First-principles data

La2Co2AlC (Immm) was studied in r²SCAN, where its mean on-site force constant Φii of La equals 80 N/m, its mean on-site force constant Φii of Co equals 165 N/m, its mean on-site force constant Φii of Al equals 111 N/m and its mean on-site force constant Φii of C equals 229 N/m.